compound & symmetry & case & method & remark & result \\
\hline
CuS$_6$Br$_2$ & P$\bar{1}$, no. 2 & - & r²SCAN+rVV10 & - & hole mass (along a) 1.6 m_e; hole mass (at 9° from [011]) 7.2 m_e; hole mass (at 5° from [01−1]) 17 m_e \\
ordered Sc$_{0.5}$Al$_{0.5}$N & Pmc2$_1$, no. 26 & - & r2SCAN & without LO-TO splitting & top optical phonon 737 cm⁻¹ \\
FeIrCo$_4$ & Pmmm, no. 47 & - & r2SCAN & not the ground state & density of states within about 0.4 eV of the Fermi level 0.851 states/eV per atom; spin polarisation near the Fermi level -53.61 %; largest spin moment on one atom 2.966 μB \\
GaAlBNAs$_2$ & Cm, no. 8 & - & HSE12 & doubtful: the cell and its end members may not have kept one structure & energy of mixing from GaB2NAs2 and GaAl2NAs2 in the P3m1 structure 96.20 meV/atom \\
layered perovskite lanthanum dititanate & P2$_1$, no. 4 & - & r2SCAN & - & electron Frohlich coupling 4.02; electron polaron binding 277 meV; mean longitudinal polar phonon 67 meV \\
C$_{10}$H$_7$N$_3$O & P$\bar{1}$, no. 2 & - & r²SCAN+rVV10 & - & nearest neighbours (H–N) 1.02 Å; nearest neighbours (C–H) 1.08 Å; nearest neighbours (C–N) 1.16 Å; nearest neighbours (C–O) 1.35 Å; nearest neighbours (C–C) 1.39 Å \\
Ti$_3$Cu & Pm$\bar{3}$n, no. 223 & at the lattice parameters of Ti$_3$Pd & HSE06 & - & calculated band gap 0.00 eV \\
barium indium tantalate (Ba$_2$InTaO$_6$) & Fm$\bar{3}$m, no. 225 & holes & HSE06+SOC & - & Seebeck coefficient at 600 K (doping 1e+18 per cm³) 835 μV/K; Seebeck coefficient at 600 K (doping 1e+19 per cm³) 636 μV/K; Seebeck coefficient at 600 K (doping 1e+20 per cm³) 438 μV/K; Seebeck coefficient at 600 K (doping 1e+21 per cm³) 244 μV/K \\
Hf$_2$Ge$_{0.5}$Ni$_{0.5}$ & I4/mcm, no. 140 & random alloy & r2SCAN & - & energy of formation -0.48 eV per atom \\
Hf$_3$C$_2$ & R$\bar{3}$m, no. 166 & - & r2SCAN & - & nearest neighbours (Hf–C) 2.24 Å \\
Sc$_6$Ru$_2$Al & Immm, no. 71 & - & r2SCAN & - & electrons per atom (filled shells, Sc 3d) 1.8; band centre from the Fermi level (filled shells, Sc 3d) -1.62 eV; electrons per atom (filled shells, Ru 4d) 7.6; band centre from the Fermi level (filled shells, Ru 4d) -2.34 eV; electrons per atom (filled shells, Al 3p) 2.8; band centre from the Fermi level (filled shells, Al 3p) -1.95 eV \\
SrRu$_2$O$_8$(0001) slab & R$\bar{3}$, no. 148 & top layer O, then 3 O & r2SCAN & - & outer atoms move out from slab middle (O) -0.05 Å \\